Ni5AlSe8 (F-43m) | HSE06 | computed band gap 0.00 eV
Tl₂RhNp₃O₁₂ (P1, #1) | HSE06 | computed band gap 1.41 eV
SeF (P1, #1) | r²SCAN+rVV10 | computed band gap 1.42 eV
Ca₄Mg₄SnGe₃ (I4mm, #107) | LDA | computed band gap 0.00 eV
CuAuAl2S4 (I-4) | M06-2X | computed band gap 5.35 eV
FrCr(SeO₄)₂ (R3̄, #148) | r²SCAN+U | computed band gap 3.23 eV
Nb₃WO₈ (Pm3̄m, #221), uniaxial strain ε = +1.6% along [111] | PBEsol | computed band gap 0.00 eV
HgZn₂S₃ (R3m, #160) | HSE06 | computed band gap 1.75 eV